First-principles data

Within r²SCAN, CoNiSi4 in R-3m, rhombohedral is found to have an energy below which phonons contribute half of the electrical resistivity at 77 K of 18 meV. Within PBEsol+SOC, A15 Mo3Sn in Pm-3n is found to have an energy below which phonons contribute half of the electrical resistivity at 77 K of 18 meV. Zr2NiAs2 in P6_3/mmc, hexagonal was studied in r²SCAN, where its energy below which phonons contribute half of the electrical resistivity at 77 K equals 13 meV. Within PBEsol+SOC, Y2HfN3 in P-3m1 is found to have an energy below which phonons contribute half of the electrical resistivity at 77 K of 19 meV. shandite Rh3Tl2S2 was studied in r²SCAN, where its energy below which phonons contribute half of the electrical resistivity at 77 K equals 9.6 meV. TiAs2 in Pnnm, orthorhombic was studied in r²SCAN, where its energy below which phonons contribute half of the electrical resistivity at 77 K equals 17 meV. SrLaRu2Ge2 in P4mm was studied in r²SCAN, where its energy below which phonons contribute half of the electrical resistivity at 77 K equals 11 meV. Within r²SCAN, MgAg4Al in Amm2, orthorhombic is found to have an energy below which phonons contribute half of the electrical resistivity at 77 K of 9.3 meV. LaRh in Cmcm was studied in r²SCAN, where its energy below which phonons contribute half of the electrical resistivity at 77 K equals 9.0 meV. LaPdTl in P-62m, hexagonal was studied in r²SCAN, where its energy below which phonons contribute half of the electrical resistivity at 77 K equals 8.3 meV. Within r²SCAN, Pt2Te3 in R-3m, rhombohedral is found to have an energy below which phonons contribute half of the electrical resistivity at 77 K of 9.6 meV. Ca2Pd2Ag in Immm, orthorhombic was studied in r²SCAN, where its energy below which phonons contribute half of the electrical resistivity at 77 K equals 8.6 meV. ThCu2Si2 in I4/mmm was studied in PBEsol+SOC, where its energy below which phonons contribute half of the electrical resistivity at 77 K equals 12 meV.